First-principles data

Task: estimate the PBEsol+DMFT at 300 K with a fixed double counting result for Sc₃Co₃SnGe₂ (P-62m, #189) (double counting: fixed, kelvin: 300).
Answer: magnetic ions' share of the states at the poorer edge of the gap by DMFT, taken as 0 if there is no gap or a wide band sets it 0.00 %

Task: estimate the PBEsol+DMFT at 600 K with a fixed double counting result for ordered Zr₀.₅Ti₀.₅Si (Pmn2₁, #31) (double counting: fixed, bands: pbesol, kelvin: 600).
Answer: magnetic ions' share of the states at the poorer edge of the gap by DMFT, taken as 0 if there is no gap or a wide band sets it 0.00 %

Q: What does PBEsol+DMFT at 600 K give for Mg₃FeO₄ (C2/m, #12) (double counting: following, kelvin: 600)?
A: The magnetic ions' share of the states at the poorer edge of the gap by DMFT, taken as 0 if there is no gap or a wide band sets it is 87 %.

Q: What does PBEsol+DMFT at 600 K give for CrTa17N9 (P1)?
A: The magnetic ions' share of the states at the poorer edge of the gap by DMFT, taken as 0 if there is no gap or a wide band sets it is 0.00 %.

Q: What does PBEsol+DMFT at 600 K give for Cu₈O₁₁ (Fdd2, #43) (double counting: following, bands: pbesol, kelvin: 600)?
A: The magnetic ions' share of the states at the poorer edge of the gap by DMFT, taken as 0 if there is no gap or a wide band sets it is 0.00 %.

Task: estimate the r2SCAN+DMFT at 600 K with U = 2.1 eV, J = 0.82 eV and a fixed double counting result for L10 FePt (P4/mmm, #123) (u: 2.1, j: 0.82, double counting: fixed, bands: r2scan, kelvin: 600).
Answer: magnetic ions' share of the states at the poorer edge of the gap by DMFT, taken as 0 if there is no gap or a wide band sets it 0.00 %

Task: estimate the r2SCAN+DMFT at 600 K with a fixed double counting result for BaFe₂Al₉ (P6/mmm, #191) (double counting: fixed, bands: r2scan, kelvin: 600).
Answer: magnetic ions' share of the states at the poorer edge of the gap by DMFT, taken as 0 if there is no gap or a wide band sets it 0.00 %

Q: What does PBEsol+DMFT at 600 K with a fixed double counting give for MnFe₃Si₄ (R3, #146)?
A: The magnetic ions' share of the states at the poorer edge of the gap by DMFT, taken as 0 if there is no gap or a wide band sets it is 0.00 %.

Q: What does PBEsol+DMFT at 600 K with a fixed double counting give for Pd₆Si (Cmcm, #63)?
A: The magnetic ions' share of the states at the poorer edge of the gap by DMFT, taken as 0 if there is no gap or a wide band sets it is 0.00 %.

Q: What does PBEsol+DMFT at 600 K with a fixed double counting give for Pd₁₃As₂ (P-1, #2)?
A: The magnetic ions' share of the states at the poorer edge of the gap by DMFT, taken as 0 if there is no gap or a wide band sets it is 0.00 %.

Task: estimate the r2SCAN+DMFT at 600 K with a fixed double counting result for Ti₁₀Ga₃Sb₃ (P-62m, #189).
Answer: magnetic ions' share of the states at the poorer edge of the gap by DMFT, taken as 0 if there is no gap or a wide band sets it 0.00 %

Q: What does r2SCAN+DMFT at 600 K with a fixed double counting give for CaTb3Mn4O12 (Pm) (double counting: fixed, kelvin: 600) (remark: 4f levels left out)?
A: The magnetic ions' share of the states at the poorer edge of the gap by DMFT, taken as 0 if there is no gap or a wide band sets it is 0.00 %.

Task: estimate the r2SCAN+DMFT at 600 K with J = 0.44 eV and a fixed double counting result for Co₄Pd₅ (I4/mmm, #139) (j: 0.44, double counting: fixed, bands: r2scan, kelvin: 600).
Answer: magnetic ions' share of the states at the poorer edge of the gap by DMFT, taken as 0 if there is no gap or a wide band sets it 0.00 %

Q: What does r2SCAN+DMFT at 600 K with a fixed double counting give for ScTi₂VRu₈Ge₃As (P4/mmm, #123) (double counting: fixed, bands: r2scan, kelvin: 600)?
A: The magnetic ions' share of the states at the poorer edge of the gap by DMFT, taken as 0 if there is no gap or a wide band sets it is 0.00 %.

Q: What does r2SCAN+DMFT at 600 K with a fixed double counting give for ScCoGa₄ (Cmcm, #63) (double counting: fixed, bands: r2scan, kelvin: 600)?
A: The magnetic ions' share of the states at the poorer edge of the gap by DMFT, taken as 0 if there is no gap or a wide band sets it is 0.00 %.

Task: estimate the PBEsol+DMFT at 600 K with a fixed double counting result for Co₂ZnSi (P-6m2, #187) (double counting: fixed, bands: pbesol, kelvin: 600).
Answer: magnetic ions' share of the states at the poorer edge of the gap by DMFT, taken as 0 if there is no gap or a wide band sets it 0.00 %

Task: estimate the r2SCAN+DMFT at 600 K with a fixed double counting result for VCrCo₂Si₂ (P-62m, #189).
Answer: magnetic ions' share of the states at the poorer edge of the gap by DMFT, taken as 0 if there is no gap or a wide band sets it 0.00 %

Task: estimate the PBEsol+DMFT at 600 K with a fixed double counting result for La₃MnN₅ (I4/mcm, #140) (double counting: fixed, bands: pbesol, kelvin: 600).
Answer: magnetic ions' share of the states at the poorer edge of the gap by DMFT, taken as 0 if there is no gap or a wide band sets it 0.00 %

Q: What does r2SCAN+DMFT at 600 K with a fixed double counting give for Mn₃GaSiTe₆ (P31c, #159) (double counting: fixed, bands: r2scan, kelvin: 600)?
A: The magnetic ions' share of the states at the poorer edge of the gap by DMFT, taken as 0 if there is no gap or a wide band sets it is 0.00 % and the mean lasting moment of the Mn atoms by DMFT is 4.28 μB.

Q: What does r2SCAN+DMFT at 600 K give for Bi3Ir3O11 (Pn-3)?
A: The magnetic ions' share of the states at the poorer edge of the gap by DMFT, taken as 0 if there is no gap or a wide band sets it is 0.00 %.

Task: estimate the PBEsol+DMFT at 600 K result for MnFe₆In₄SnO₁₈ (P312, #149) (double counting: following, kelvin: 600).
Answer: magnetic ions' share of the states at the poorer edge of the gap by DMFT, taken as 0 if there is no gap or a wide band sets it 0.00 %

Task: estimate the r2SCAN+DMFT at 600 K with a fixed double counting result for MgTi3N (Pm-3m).
Answer: magnetic ions' share of the states at the poorer edge of the gap by DMFT, taken as 0 if there is no gap or a wide band sets it 0.00 %

Task: estimate the PBEsol+DMFT at 600 K with a fixed double counting result for Y₄NiGe₈ (Pmm2, #25).
Answer: magnetic ions' share of the states at the poorer edge of the gap by DMFT, taken as 0 if there is no gap or a wide band sets it 0.00 %

Q: What does r2SCAN+DMFT at 600 K with a fixed double counting give for Co₆RhPt (Fm-3m, #225) (double counting: fixed, bands: r2scan, kelvin: 600)?
A: The magnetic ions' share of the states at the poorer edge of the gap by DMFT, taken as 0 if there is no gap or a wide band sets it is 0.00 %.